Within r2SCAN+U, MnSn2SbO8 (Cmmm) is found to have a field gradient Vzz (Mn) of 7.19 ×10²¹ V/m², a field gradient's asymmetry (Mn) of 0.02, a quadrupole coupling size (Mn) of 57.4 MHz, a highest NQR line (Mn) of 17.2 MHz, a field gradient Vzz (Sn) of 6.17 ×10²¹ V/m² and a field gradient's asymmetry (Sn) of 0.16.
Sr2Au4InAl3 (P-4m2, No. 115) was studied in r2SCAN, where its width of hyperbolic range equals 0.00 eV and its mean interband ε2 from 800 to 2500 nm equals 46.
Within r2SCAN, the (1 1 0) face of La2YSi2 (P4/mbm, No. 127) (La-terminated, with Si beneath) is found to have a work function of 2.4 eV.
Within r2SCAN+U+rVV10, K3NaCr2Br9 (P-3m1, No. 164) is found to have an electron mass (in the ab plane) of 0.52 m_e and an electron mass (along c) of 0.78 m_e.
Within DD-r2SCANH with spin-orbit coupling, zinc-blende CdTe (F-43m, No. 216) is found to have a theoretical band gap of 1.5 eV. Measurements on it find a band gap of 1.4 eV (zincblende).
Within r2SCAN, SrAu2Si2 (I4/mmm, No. 139) is found to have an electron phonon coupling lambda of 0.48, a three lowest branches share of lambda of 33 %, a superconducting temperature of 0.65 K, a superconducting temperature anisotropic of 0.80 K, a superconducting temperature by McMillan's formula of 0.84 K and a superconducting temperature by Allen and Dynes formula of 0.86 K.
Within HSE06+D3, NiTa2O6 (P4_2/mnm, No. 136) (remark: D3 may have made this false) is found to have a formation energy of -2.6 eV per atom.
Na2InAsTe4 (P2/m, No. 10) was studied in r2SCAN+rVV10, where its theoretical least direct gap equals 0.60 eV and its theoretical band gap with spin-orbit coupling equals 0.17 eV.
Within TM, B4N2PAs (P3m1, No. 156) is found to have a volume of 9 Å³ per atom.
The 193Ir Mössbauer spectrum of Fe2IrPt (P4/mmm, No. 123) was studied in r2SCAN, where its isomer shift against Ir metal (Ir) equals 0.61 mm/s.
Within r2SCAN+rVV10, (C6H6O2)(C10H2N4) (P-1, No. 2) is found to have a field gradient Vzz (O) of 14.9 ×10²¹ V/m², a field gradient's asymmetry (O) of 0.75, a quadrupole coupling size (O) of 9.21 MHz and a highest NQR line (O) of 2.54 MHz.
Within r2SCAN+U+rVV10, KSrMnI5 (C2/c, No. 15) is found to have a quadrupole coupling size (Sr) of 31.7 MHz, a highest NQR line (Sr) of 5.24 MHz, a field gradient Vzz (Mn) of -1.04 ×10²¹ V/m², a field gradient's asymmetry (Mn) of 0.58, a quadrupole coupling size (Mn) of 8.26 MHz and a highest NQR line (Mn) of 2.34 MHz.